Simulation summary

Within r²SCAN+rVV10, nevskite (BiSe) [P-3m1] is found to have a DOS at the Fermi level (SOC included) of 0.05 per eV per atom. U3InLi3Se8 [R-3m] was studied in DFT (r2SCAN), where its DOS at the Fermi level (SOC included) equals 0.26 per eV per atom. Ag4Sr2GeSb3 [P-4m2] was studied in r²SCAN+rVV10, where its DOS at the Fermi level (SOC included) equals 0.24 per eV per atom. Within DFT (r2SCAN), Nb5Ta4Ti [P4/mmm] is found to have a DOS at the Fermi level (SOC included) of 1.32 per eV per atom and an E_coh (SOC) of 6.63 eV atom⁻¹. Within DFT (r2SCAN), PtPd3Ti2 [Cmmm] is found to have a DOS at the Fermi level (SOC included) of 0.51 per eV per atom. Ir3Rh3V2 [Pmmm] was studied in DFT (r2SCAN), where its DOS at the Fermi level (SOC included) equals 0.46 per eV per atom and its E_coh (SOC) equals 6.01 eV atom⁻¹. Within DFT (r2SCAN), AuY2N [Cmcm] is found to have a DOS at the Fermi level (SOC included) of 0.47 per eV per atom. TiIrPdAl [F-43m] was studied in DFT (r2SCAN), where its DOS at the Fermi level (SOC included) equals 0.59 per eV per atom. Within DFT (r2SCAN), Hf4SnC2Bi [P-6m2] is found to have a DOS at the Fermi level (SOC included) of 0.41 per eV per atom. Within DFT (r2SCAN), MgBiBa2O6 [Fm-3m] is found to have a DOS at the Fermi level (SOC included) of 0.55 per eV per atom. Within DFT (r2SCAN), Sn2Rh4Ca3 [C2/m] is found to have a DOS at the Fermi level (SOC included) of 0.62 per eV per atom. Bi2IrHf4 [I4/mcm] was studied in DFT (r2SCAN), where its DOS at the Fermi level (SOC included) equals 0.44 per eV per atom. Within DFT (r2SCAN), Ir3La4 [R-3m] is found to have a DOS at the Fermi level (SOC included) of 0.44 per eV per atom and an E_coh (SOC) of 5.61 eV atom⁻¹. Y2RhPt3Al4 [P-4m2] was studied in DFT (r2SCAN), where its DOS at the Fermi level (SOC included) equals 0.54 per eV per atom and its E_coh (SOC) equals 5.50 eV atom⁻¹. Zr3CTe [Cmcm] was studied in DFT (r2SCAN), where its DOS at the Fermi level (SOC included) equals 0.29 per eV per atom. Within r²SCAN+rVV10, 4Hc-TaSe2 [P63mc] is found to have a DOS at the Fermi level (SOC included) of 0.61 per eV per atom.